When Fe₇Co₂ [#164] (under biaxial strain of +1.5% in the (0001) plane) is calculated with GGA-PBEsol, the strain normal to the (0001) plane is -0.859 %.

When Ti2Mo2Se5Te3 [P3m1] (+1% biaxial strain in the (0001) plane) is calculated with r2SCAN+rVV10, the strain normal to the (0001) plane is -0.553 %.

When tin selenide (SnSe) [#156] (under biaxial strain of +2.4% in the (0001) plane) is calculated with r2SCAN+rVV10, the strain normal to the (0001) plane is -2.890 %.

When TiBi₂FeO₆ [#148] (under biaxial strain of +1.5% in the (0001) plane) is calculated with r²SCAN, the strain normal to the (0001) plane is -0.789 %.

When Zr₂HfS₂Se₄ [#156] (under biaxial strain of -0.75% in the (0001) plane) is calculated with r2SCAN+rVV10, the strain normal to the (0001) plane is 0.360 %.

We ran r²SCAN on ordered Mg₀.₈Zn₀.₂S₀.₆Se₀.₄ [#160] (under biaxial strain of +0.5% in the (0001) plane) and found that its strain normal to the (0001) plane is -0.361 %.

When Mg₄Pt₂Ag [#166] (under biaxial strain of -0.8% in the (0001) plane) is calculated with r²SCAN, the strain normal to the (0001) plane is 0.738 %.